Simulation summary

| compound | symmetry | system | method | result | observed |
|---|---|---|---|---|---|
| tetragonal Ni5CuAl4 | P4/mmm | - | r²SCAN | energy above hull 18 meV/atom; cohesive energy 4.70 eV/atom; states at Fermi level 0.40 per eV per atom; unenhanced Sommerfeld coefficient 9.5 mJ/(mol K²); density 6.69 g/cm³ | - |
| monoclinic Na3Y2MnSe6 | C2/m | - | r²SCAN | energy above hull 41 meV/atom; cohesive energy 4.11 eV/atom; states at Fermi level 0.16 per eV per atom; unenhanced Sommerfeld coefficient 4.4 mJ/(mol K²); density 4.41 g/cm³ | - |
| rhombohedral Cs2LaMg3F12 | R-3m | - | r²SCAN | energy above hull 62 meV/atom; cohesive energy 4.70 eV/atom; states at Fermi level 0.50 per eV per atom; unenhanced Sommerfeld coefficient 21.4 mJ/(mol K²); density 4.07 g/cm³ | - |
| tetragonal CaTi2Rh3 | P4/mmm | - | r²SCAN | energy above hull 0.0 meV/atom; cohesive energy 5.37 eV/atom; states at Fermi level 0.63 per eV per atom; unenhanced Sommerfeld coefficient 8.88 mJ/(mol K²); density 7.43 g/cm³ | - |
| tetragonal MgCoGe | P4/nmm | - | r²SCAN | isochoric heat capacity (50 K) 12.0 J/(mol K); isochoric heat capacity (100 K) 38.1 J/(mol K); isochoric heat capacity (200 K) 61.8 J/(mol K); isochoric heat capacity (298 K) 68.4 J/(mol K); isochoric heat capacity (600 K) 73.2 J/(mol K); isochoric heat capacity (1000 K) 74.1 J/(mol K) | - |
| monoclinic Tl2PaBr6 | P2_1/c | - | r2SCAN+rVV10 | isochoric heat capacity (50 K) 149.4 J/(mol K); isochoric heat capacity (100 K) 194.4 J/(mol K); isochoric heat capacity (200 K) 216.0 J/(mol K); isochoric heat capacity (298 K) 220.5 J/(mol K); isochoric heat capacity (600 K) 223.2 J/(mol K); isochoric heat capacity (1000 K) 224.1 J/(mol K) | - |
| tetragonal TiTaZn2 | P4/mmm | - | PBEsol+DMFT | electronic heat capacity coefficient γ 12.548 mJ/(mol K²) | - |
| SrCoPdGa | Pmm2 | 1 + 1 superlattice | PBEsol+DMFT | electronic heat capacity coefficient γ 50.36 mJ/(mol K²) | - |
| tetragonal TiRhPt2 | P4/mmm | - | r²SCAN | energy above hull 0.0 meV/atom; cohesive energy 6.27 eV/atom; states at Fermi level 0.65 per eV per atom; unenhanced Sommerfeld coefficient 6.08 mJ/(mol K²); density 15.36 g/cm³; formation energy with spin-orbit coupling -0.889 eV/atom | - |
| tetragonal CuGa3As2Te2 | P-4m2 | - | r2SCAN+rVV10, harmonic | top of the phonon spectrum by r2SCAN 272 cm⁻¹; vibrational entropy at 298 K by r2SCAN 287.2 J/(mol K); most imaginary phonon (negative, or 0 if there is none) by r2SCAN 0 cm⁻¹; root-mean-square displacement of Te along one axis at 0 K by r2SCAN 0.0378 Å; mean frequency of Te's vibrations by r2SCAN 126 cm⁻¹; mean force constant of Te by r2SCAN 148 N/m | - |
| tetragonal Pd6AlSe2 | I4mm | - | r²SCAN | energy above hull 28 meV/atom; cohesive energy 4.14 eV/atom; states at Fermi level 0.45 per eV per atom; unenhanced Sommerfeld coefficient 9.63 mJ/(mol K²); density 8.96 g/cm³ | - |
| rhombohedral AgIn4SbSe8 | R3m | - | r2SCAN+rVV10 | energy above hull 25 meV/atom; cohesive energy 3.26 eV/atom; states at Fermi level 0.08 per eV per atom; unenhanced Sommerfeld coefficient 2.7 mJ/(mol K²); density 5.85 g/cm³; formation energy with spin-orbit coupling -0.532 eV/atom | - |
| LaCu3Ti4O12 | Im-3 | - | r2SCAN+U | energy above hull 30 meV/atom; states at Fermi level 0.30 per eV per atom; unenhanced Sommerfeld coefficient 14.0 mJ/(mol K²); density 5.68 g/cm³ | - |
| cubic Nb3Au | Pm-3n | - | PBEsol+DMFT | electronic heat capacity coefficient γ 21.100 mJ/(mol K²) | Sommerfeld coefficient 22.84 mJ/(mol K²) (A15) |
| monoclinic Ta3PtN | P2_1/m | - | r²SCAN | energy above hull 96 meV/atom; cohesive energy 7.67 eV/atom; states at Fermi level 0.54 per eV per atom; unenhanced Sommerfeld coefficient 6.35 mJ/(mol K²); density 17.12 g/cm³; formation energy with spin-orbit coupling -0.802 eV/atom | - |
| hexagonal Sc2Ni3Ga | P6_3/mmc | - | r²SCAN | energy above hull 0.0 meV/atom; cohesive energy 4.74 eV/atom; states at Fermi level 0.63 per eV per atom; unenhanced Sommerfeld coefficient 8.94 mJ/(mol K²); density 6.57 g/cm³ | - |
| CrB-type YGe | Cmcm | - | r²SCAN | vibrational entropy (50 K) 5.8 J/(mol K); vibrational entropy (100 K) 23.2 J/(mol K); vibrational entropy (200 K) 51.4 J/(mol K); vibrational entropy (298 K) 70.0 J/(mol K); vibrational entropy (600 K) 104.0 J/(mol K); vibrational entropy (1000 K) 129.4 J/(mol K) | - |
| tetragonal TiW4Si3 | I4/mcm | - | r2SCAN, harmonic | ratio of the lowest phonon gap's upper edge to its lower (1 if there is no gap) by r2SCAN 1.05; zero-point energy by r2SCAN 44.1 meV per atom; vibrational entropy at 298 K by r2SCAN 215.2 J/(mol K) | - |
| rhombohedral Sr2Rh3Zn | R-3m | - | PBEsol+DMFT | electronic heat capacity coefficient γ 9.138 mJ/(mol K²) | - |
| monoclinic Ba2GaBiO | P2_1/m | - | r2SCAN+rVV10 | vibrational entropy (50 K) 39.5 J/(mol K); vibrational entropy (100 K) 93.5 J/(mol K); vibrational entropy (200 K) 164.5 J/(mol K); vibrational entropy (298 K) 210.5 J/(mol K); vibrational entropy (600 K) 295.0 J/(mol K); vibrational entropy (1000 K) 358.0 J/(mol K) | - |
| rhombohedral ScZrPSe | R3m | - | r²SCAN | energy above hull 74 meV/atom; cohesive energy 5.55 eV/atom; states at Fermi level 0.27 per eV per atom; unenhanced Sommerfeld coefficient 2.52 mJ/(mol K²); density 5.18 g/cm³ | - |
| hexagonal Hf4TlInC2 | P-6m2 | - | r²SCAN | energy above hull 0.0 meV/atom; cohesive energy 6.42 eV/atom; states at Fermi level 0.23 per eV per atom; unenhanced Sommerfeld coefficient 4.32 mJ/(mol K²); density 12.42 g/cm³; formation energy with spin-orbit coupling -0.785 eV/atom | - |
| monoclinic Tl2AgPbBr6 | P2_1/c | - | r2SCAN+rVV10 | energy above hull 41 meV/atom; cohesive energy 2.77 eV/atom; states at Fermi level 0.24 per eV per atom; unenhanced Sommerfeld coefficient 5.6 mJ/(mol K²); density 6.35 g/cm³; formation energy with spin-orbit coupling -0.725 eV/atom | - |
| C4H4ON2S | P-1 | - | r2SCAN+rVV10 | isochoric heat capacity (50 K) 29 J/(mol K); isochoric heat capacity (100 K) 54 J/(mol K); isochoric heat capacity (200 K) 88 J/(mol K); isochoric heat capacity (298 K) 120 J/(mol K); isochoric heat capacity (600 K) 193 J/(mol K); isochoric heat capacity (1000 K) 239 J/(mol K) | - |